First-principles data

Formula & Symmetry & Functional & Remark & Result \\
\hline
YWO4 & Cmmm & MACE-MPA-0 (machine-learned potential) & - & unit cell volume (Z = 2) 163.7 Å³ \\
La2AsTe & P6_3/mmc & r2SCAN & - & unit cell volume (Z = 2) 257.9 Å³ \\
Cu2Sr3O6 & I4/mmm & r2SCAN & - & volume of the unit cell (22 atoms) 293.7 Å³ \\
CsCl-type CsH & Pm-3m & AFQMC & - & volume of the conventional unit cell 53.22 Å³; number of formula units Z 1; volume per atom 26.61 Å³ \\
CuAg2Co2 & C2/m & PBEsol & - & conventional cell volume 132.5 Å³; number of atoms in the cell 10; volume per atom 13.25 Å³ \\
Na2SnZrSe2S2 & P2/m & SevenNet-l3i5 (machine-learned potential) & - & cell volume V (Z = 1) 196.5 Å³ \\
NbZr2CN2 & Imm2 & PBEsol & - & conventional cell volume (Z = 2) 139.4 Å³ \\
AlGaIrRu & Pmmm & r2SCAN & - & volume of the unit cell 53.76 Å³; number of formula units Z 1 \\
WSrO4 & Cmc2_1 & PBEsol & - & volume of the unit cell 322.6 Å³; number of atoms in the cell 24 \\
Ta3Nb2CN4 & P-6m2 & PET-OMat-S (machine-learned potential) & - & unit cell volume 111.3 Å³; number of formula units Z 1 \\
TiAg2BeS4 & I-42m & LDA & - & cell volume 302.3 Å³; number of formula units Z 2 \\
Hg3CdTe4 & P-43m & PBE+D3 & - & cell volume 284.9 Å³; number of atoms in the cell 8 \\
CuTi2 & Fmmm & PBEsol & - & unit cell volume 178.0 Å³; number of formula units Z 4 \\
Ga2Co5La2 & R-3m & r2SCAN & - & unit cell volume (hexagonal axes) 867.2 Å³; number of formula units Z 6 \\
ZnMnO2 & Cm & PBE & - & unit cell volume 102.8 Å³; number of formula units Z 2 \\
Co2Mn2N & Cmmm & PET-OMat-S (machine-learned potential) & - & cell volume V (Z = 2) 102.3 Å³; volume per atom 10.23 Å³ \\
BiPd3 & Pmmn & r2SCAN & - & volume of the conventional unit cell (Z = 2) 138.2 Å³ \\
AlGa2InS6 & R3 & PBE & - & cell volume V (hexagonal axes) 582.7 Å³; number of atoms in the cell 30; volume per atom 19.42 Å³ \\
TeO2 & Aea2 & rVV10 & - & cell volume V (12 atoms) 175.9 Å³ \\
Ba2FeInO6 & Fm-3m & PBEsol & not the ground state & cell volume 516.1 Å³; number of atoms in the cell 40; volume per atom 12.90 Å³ \\
MoSeS & Pm & r2SCAN & - & volume of the conventional unit cell (Z = 2) 122.5 Å³ \\
Al3Pt4Y2 & Cmce & r2SCAN & - & unit cell volume 639.0 Å³; number of atoms in the cell 36; volume per atom 17.75 Å³ \\
CdBaO2 & Pnma & r2SCANh & - & unit cell volume 269.0 Å³; number of formula units Z 4; volume per atom 16.81 Å³ \\
SrNaAs & F-43m & r2SCAN+rVV10 & - & volume of the unit cell (12 atoms) 368.3 Å³ \\
Be2BaP2 & P-3m1 & PBE & - & unit cell volume (5 atoms) 94.00 Å³ \\
NaFeO2 & C2/m & PET-OMat-S (machine-learned potential) & - & cell volume (8 atoms) 87.81 Å³ \\
IrFe3Sc2 & R-3m & r2SCAN & doubtful & volume of the unit cell (hexagonal axes) 274.8 Å³; number of atoms in the cell 18 \\
ZnPb3Se4 & P4/mmm & HSE06 & - & volume of the conventional unit cell 218.9 Å³; number of atoms in the cell 8 \\
Co8Mo & I4/mmm & r2SCAN & - & unit cell volume 204.1 Å³; number of atoms in the cell 18 \\
BiTl3Te3 & R3c & r2SCAN+rVV10 & - & unit cell volume (hexagonal axes, 42 atoms) 1423 Å³ \\
CuZr4Mg & P4/mmm & r2SCAN+SOC & - & volume of the conventional unit cell (Z = 1) 127.7 Å³; volume per atom 21.28 Å³ \\
Pt2Co4PdCu & P2/m & MACE-MPA-0 (machine-learned potential) & - & unit cell volume (8 atoms) 104.9 Å³ \\